Simulation summary

Crystal, Symmetry, Functional, Result
hexagonal diamond Si, P63/mmc, spline MEAM (force field), cell volume V (4 atoms) 80.27 Å³
Ag3AuSe2, I4132, r2SCAN meta-GGA, cell volume V 1011 Å³; number of formula units Z 8
TiO2, P3221, rigid-ion Morse (force field), cell volume V 172.7 Å³; number of formula units Z 3; volume per atom 19.19 Å³
SnSi5C4Ge2, R3, DFT (PBEsol), cell volume V (hexagonal axes) 516.5 Å³; number of atoms in the cell 36
Mn2LiRbAs2, No. 129, r2SCAN meta-GGA, cell volume V 269.3 Å³; number of formula units Z 2
W5V9Se24, No. 25, r2SCAN meta-GGA, cell volume V (Z = 1) 755.4 Å³
NbTiCN, No. 160, DFT (PBE), "cell volume V (hexagonal axes, Z = 3) 125.8 Å³"
CoPt3Fe4, C2/m, SevenNet-l3i5 (machine-learned potential), cell volume V (Z = 2) 214.6 Å³; volume per atom 13.41 Å³
zinc fluoride, No. 225, HSE06 hybrid DFT, cell volume V (Z = 4) 126.0 Å³
Y3C, Immm, r2SCAN meta-GGA, cell volume V (Z = 2) 207.0 Å³
La4C3, No. 220, r2SCAN meta-GGA, cell volume V (Z = 4) 615.7 Å³
Al2Ga2Ba, No. 139, r2SCAN meta-GGA, cell volume V 224.5 Å³; number of atoms in the cell 10